DFT results

crystal	space group	system	theory	remark	result
P4/nmm HfSiS (001)/P6₃22 SrTa₄O₁₁ (112̄2) Schottky contact	-	-	r2SCAN+rVV10 with HSE06 band edges	this method failed a lab check: a barrier's change between two metals on one substrate	n-type Schottky barrier 1.13 eV; p-type Schottky barrier 3.78 eV
amorphous SiO₂/largely crystalline HfO₂ with a layer of Be-Ce oxide containing 50% Be and 50% Ce	-	-	DFT (r2SCAN)	a learned potential made the glass	Vth change -0.338 V; added stack thickness Δt 2.031 Å; ΔE per cation vs. crystalline oxide 0.513 eV
Y2Au4InGa3	P-4m2	-	DFT (r2SCAN)	-	perceptual lightness L* 77; a* 2; yellowness (b*) 5; C* (CIELAB color) 5
RhSbO₄(010) slab	P2₁/c	4.6 Å film	hybrid DFT (HSE06)	-	calculated smallest valence-to-conduction band gap at the same k-point 2.613 eV
F4̄3m SiGe (110) on top of P4̄m2 AlInP₂ (100) [zincblende (110)], fit 3	-	-	r2SCAN+rVV10 with HSE06 band edges	this method missed its lab check	band offset VBM(SiGe) − VBM(AlInP₂) 0.97 eV; band offset CBM(SiGe) − CBM(AlInP₂) -0.21 eV
Ba₂AuN	R3̄m	-	HSE06 + SOC	-	intrinsic carrier density at 600 K 1.3e+16 cm⁻³; intrinsic carrier density at 900 K 5.5e+17 cm⁻³
Tl₂PbGeS₄	P2₁/c	-	r2SCAN+rVV10 shifted to the HSE06 gap	-	n(0) 2.77; optical permittivity ε_opt 7.66; refractive index at 589 nm 3.06; double refraction at long wavelengths 0.006; birefringence at 589 nm 0.021; optical absorption edge at 1 μm⁻¹ (direct transitions only) 2.66 eV
Ag₂In₂GeS₆	Cc	-	DFT (r2SCAN)	signs depend on the cell's orientation	piezoelectric stress coefficient e11 0.06 C/m²; piezoelectric stress coefficient e12 -0.08 C/m²; piezoelectric stress coefficient e13 -0.10 C/m²; piezoelectric stress coefficient e15 0.01 C/m²; piezoelectric stress coefficient e24 0.13 C/m²; piezoelectric stress coefficient e26 -0.13 C/m²
TaMoRh₂	P4/mmm	4 + 4 superlattice	DFT (PBEsol)	-	ΔEf -0.3 eV per atom
sodium niobate	P4mm	+5.4% shear strain between [001] and [110]	DFT (r2SCAN)	doubtful	harmonic mean of the directional hole effective masses 1.580 m0
Ba₃V₂S₈	R3̄m	electrons as charge carriers	HSE06 + SOC	-	Seebeck coefficient α for a doping density of 1e+18/cm³ at 300 K -683 uV/K; Seebeck coefficient α for a doping density of 1e+19/cm³ at 300 K -485 uV/K; Seebeck coefficient α for a doping density of 1e+20/cm³ at 300 K -288 uV/K; Seebeck coefficient α for a doping density of 1e+21/cm³ at 300 K -100 uV/K
Pd₉Au₂Sb	P4/mmm	-	DFT (r2SCAN)	-	ΔEf -0.2 eV per atom
RuPd₂Al₃	P4/mmm	-	DFT (r2SCAN)	-	V/N 14 Å^3/atom
MgLaNi₂P₂	P3̄m1	-0.5% biaxial strain in the (11-20) plane	MACE-MPA-0 (machine-learned potential)	-	strain energy per atom 0.431 meV atom⁻¹; average in-plane normal stress (+ tensile, − compressive) -0.841 GPa
C15 HfZn₂	Fd3̄m	-	optB88-vdW	-	net spin moment 0.2 μB per atom
melt-quenched amorphous Si₀.₄Al₀.₃P₀.₃O₂	-	-	r2SCAN+rVV10	a learned potential made the glass; this method failed its lab check; its conductivities tend to be low	Allen–Feldman thermal conductivity κAF at T = 600 K 1.08 W/mK
Ba4As2O	I4mm	-	r2SCAN+rVV10	-	E_above_hull 0.0 meV atom⁻¹; cohesion energy 4.36 eV per atom; density ρ 5.22 g cm⁻³
a-Al₂O₃–crystalline Ta₃AlC₄ interface	-	-	DFT (r2SCAN)	a learned potential made the glass	work function of the separated electrode 3.643 eV; work per unit area to separate the interface without relaxation 1.427 J/m2
LaNiCu2Ga	Imm2	-	DFT (r2SCAN)	-	density of states at the Fermi energy 0.51 per eV per atom
Na6CdCl8	Fm-3m	interstitial Cd	hybrid DFT (HSE06)	further charges may be stable	E(+/2+) - E_VBM 3.48 eV; E_CBM - E(+/2+) 2.12 eV; E(0/+) - E_VBM 3.66 eV; E_CBM - E(0/+) 1.94 eV
La₆Ir₃Sn	P2₁/m	-	DFT (r2SCAN)	-	bare plasma frequency ωpl 1.64 eV; Fermi-surface rms average of vF 2.10 ×10⁵ m/s; figure of merit ρ0λ 42.1 ×10⁻¹⁶ Ω m²; ωp,min 1.37 eV; maximum plasma frequency 1.79 eV; ρλ product along the best axis 36.5 ×10⁻¹⁶ Ω m²
RbAgC₂	P4/mmm	-	HSE06+BSE	-	exciton binding energy (lowest direct state) 1.162 eV; lowest optically allowed excitonic transition energy 3.060 eV; index of refraction at 589 nm (excitons included) 2.133
Mg4RhAg3	P4/mmm	-	DFT (r2SCAN)	-	real permittivity ε′ at 633 nm -14; ε″(633 nm) 12
CuAl₂PN₄	Pc	-	hybrid DFT (HSE06)	-	calculated E_gap 3.8 eV